At the optB88-vdW level, TaN (P63/mmc) shows a cell volume V (4 atoms) of 43.23 Å³ and a volume per atom of 10.81 Å³.
At the PET-OMat-S (machine-learned potential) level, WSi7C8 (P3m1) shows a cell volume V of 172.6 Å³ and a number of atoms in the cell of 16.
At the r²SCANh level, Bi2ZnB2O7 (Pba2) shows a cell volume V of 581.3 Å³ and a number of atoms in the cell of 48.
According to r2SCAN meta-GGA, GdIrSn (P-62m) has a cell volume V (9 atoms) of 193.0 Å³ and a volume per atom of 21.44 Å³.
According to DFT-LDA, vacancy-ordered double perovskite Cs2TeI6 has a cell volume V (Z = 4) of 1459 Å³ and a volume per atom of 40.52 Å³.
According to r2SCAN meta-GGA, CrO(SeO4) (P-1) has a cell volume V of 169.8 Å³ and a number of atoms in the cell of 14.
According to DFT (PBEsol), Mg6Y3ScCo4 (Cm) has a cell volume V (Z = 2) of 572.2 Å³.
According to r2SCAN meta-GGA, ScPb2BiO6 (P2_1/c) has a cell volume V (Z = 2) of 281.1 Å³ and a volume per atom of 14.06 Å³.
At the HSEsol level, ScMnAu4 (P4/mmm) shows a cell volume V (6 atoms) of 103.3 Å³.
At the DFT (PBEsol) level, MgZnO2 (R3m) shows a cell volume V (hexagonal axes) of 142.3 Å³ and a number of formula units Z of 3.
According to r²SCAN+rVV10, Ba2GeN (Pnma) has a cell volume V of 440.3 Å³ and a number of atoms in the cell of 16.
According to DFT (PBEsol), YTiB4 (Pmmm) has a cell volume V (6 atoms) of 60.67 Å³ and a volume per atom of 10.11 Å³.
According to r2SCAN meta-GGA, Ba2ThS4 (I-42d) has a cell volume V of 749.0 Å³ and a number of formula units Z of 4.
At the DFT-LDA level, ScYO3 (R3c) shows a cell volume V (hexagonal axes) of 369.8 Å³ and a number of formula units Z of 6.
At the DFT (PBEsol) level, Au2Cu2InSn (I4mm) shows a cell volume V of 210.3 Å³ and a number of atoms in the cell of 12.
At the SG4 level, La2Cu2GeZn (P-6m2) shows a cell volume V of 127.9 Å³, a number of atoms in the cell of 6 and a volume per atom of 21.32 Å³.